Al$_{3}$PdHf$_{2}$ (P6$_{3}$/mmc) / r2SCAN meta-GGA / abs. cross section per particle volume (small sphere in water, 400–700 nm) 16 μm²/μm³ / abs. cross section per particle volume (small sphere in water, 700–1350 nm) 6.2 μm²/μm³
Fe$_{3}$MnTa$_{2}$ (P6$_{3}$/mmc) / r2SCAN meta-GGA / abs. cross section per particle volume (small sphere in water, 400–700 nm) 12 μm²/μm³ / abs. cross section per particle volume (small sphere in water, 700–1350 nm) 3.4 μm²/μm³
W3Al2GeSi3 (C2) / r2SCAN meta-GGA / abs. cross section per particle volume (small sphere in water, 400–700 nm) 6.6 μm²/μm³ / abs. cross section per particle volume (small sphere in water, 700–1350 nm) 2.7 μm²/μm³
HfVCo4 (F-43m) / r2SCAN meta-GGA / abs. cross section per particle volume (small sphere in water, 400–700 nm) 13 μm²/μm³ / abs. cross section per particle volume (small sphere in water, 700–1350 nm) 3.5 μm²/μm³
NbHfSi$_{2}$ (Pmc2$_{1}$) / r2SCAN meta-GGA / abs. cross section per particle volume (small sphere in water, 400–700 nm) 14 μm²/μm³ / abs. cross section per particle volume (small sphere in water, 700–1350 nm) 5.2 μm²/μm³
Be$_{13}$Tm (Fm-3c) / r2SCAN meta-GGA / abs. cross section per particle volume (small sphere in water, 400–700 nm) 15 μm²/μm³ / abs. cross section per particle volume (small sphere in water, 700–1350 nm) 8.3 μm²/μm³
Ga$_{2}$CuNiLi$_{4}$ (P-4m2) / r2SCAN meta-GGA / abs. cross section per particle volume (small sphere in water, 400–700 nm) 32 μm²/μm³ / abs. cross section per particle volume (small sphere in water, 700–1350 nm) 2.8 μm²/μm³
Al$_{3}$BaGe$_{2}$ (C2/m) / r2SCAN meta-GGA / abs. cross section per particle volume (small sphere in water, 400–700 nm) 8.4 μm²/μm³ / abs. cross section per particle volume (small sphere in water, 700–1350 nm) 4.1 μm²/μm³
Rh$_{2}$TaZr (Amm2) / r2SCAN meta-GGA / abs. cross section per particle volume (small sphere in water, 400–700 nm) 11 μm²/μm³ / abs. cross section per particle volume (small sphere in water, 700–1350 nm) 4.6 μm²/μm³
Ru3B (Cmcm) / r2SCAN meta-GGA / abs. cross section per particle volume (small sphere in water, 400–700 nm) 9.0 μm²/μm³ / abs. cross section per particle volume (small sphere in water, 700–1350 nm) 2.5 μm²/μm³
GaZnCo$_{2}$ (P4/mmm) / r2SCAN meta-GGA / abs. cross section per particle volume (small sphere in water, 400–700 nm) 17 μm²/μm³ / abs. cross section per particle volume (small sphere in water, 700–1350 nm) 5.3 μm²/μm³
Pu2TcIn (P4/mmm) / r2SCAN meta-GGA / abs. cross section per particle volume (small sphere in water, 400–700 nm) 14 μm²/μm³ / abs. cross section per particle volume (small sphere in water, 700–1350 nm) 3.3 μm²/μm³